Calculated properties

- TiSc₄N₅ (space group No. 139): r²SCAN superconducting gap 0.088 meV, gap spread 350 %, London penetration depth 65 nm, coherence length 1000 nm, Sommerfeld coefficient with phonon enhancement 5.1 mJ/(K² mol of formula units), states of both spins at Fermi level 0.15 per eV per atom
- Ta₂Si (space group No. 140): r²SCAN superconducting gap 0.042 meV, London penetration depth 64 nm, coherence length 1500 nm, Sommerfeld coefficient with phonon enhancement 4.7 mJ/(K² mol of formula units), states of both spins at Fermi level 0.47 per eV per atom, plasma energy 3.6 eV